{"formula": "ZnTa₂N₄", "sg": "Fd3̄m, no. 227", "xc": "rev-vdW-DF2+U", "cell volume V (56 atoms) [Å³]": 663.7, "volume per atom [Å³]": 11.85}
{"formula": "Sc₃BiN₂", "sg": "P6₃/mmc, no. 194", "xc": "r²SCAN", "unit cell volume [Å³]": 186.5, "number of formula units Z": 2, "volume per atom [Å³]": 15.54}
{"formula": "In2GaAs3", "sg": "I-4m2", "xc": "r²SCAN", "cell volume [Å³]": 318.2, "number of atoms in the cell": 12, "volume per atom [Å³]": 26.51}
{"formula": "ThSnBr₆", "sg": "P6̄, no. 174", "xc": "r²SCAN+rVV10", "unit cell volume (Z = 1) [Å³]": 241.5}
{"formula": "W₃SnS₆Se₂", "sg": "P3m1, no. 156", "xc": "r²SCAN+D3(BJ)", "volume of the conventional unit cell [Å³]": 235.6, "number of atoms in the cell": 12}
{"formula": "MgGa₂SiN₄", "sg": "I4̄2m, no. 121", "xc": "PET-OMat-S (machine-learned potential)", "unit-cell volume (Z = 2) [Å³]": 180.4, "volume per atom [Å³]": 11.27}
{"formula": "Ca3In", "sg": "Fm-3m", "xc": "PET-OMat-S (machine-learned potential)", "unit-cell volume [Å³]": 524.6, "number of formula units Z": 4, "volume per atom [Å³]": 32.79}
{"formula": "TaNbInC", "sg": "P-3m1", "xc": "r²SCAN+SOC", "unit cell volume (8 atoms) [Å³]": 125.3, "volume per atom [Å³]": 15.66}
{"formula": "LaGe₂NbO₈", "sg": "I4̄, no. 82", "xc": "PET-MAD-S 1.6+D3(BJ) (machine-learned potential)", "conventional cell volume (24 atoms) [Å³]": 270.4, "volume per atom [Å³]": 11.27}
{"formula": "Fe₂Co₂Ni", "sg": "I4mm, no. 107", "xc": "r²SCAN", "unit cell volume [Å³]": 112.1, "number of formula units Z": 2}
{"formula": "nickel antimony sulfide", "sg": "P2₁3, no. 198", "xc": "PET-OMat-S (machine-learned potential)", "cell volume (12 atoms) [Å³]": 210.3}
{"formula": "MnCo", "sg": "Pm-3m", "xc": "r²SCAN", "unit cell volume (Z = 1) [Å³]": 22.93}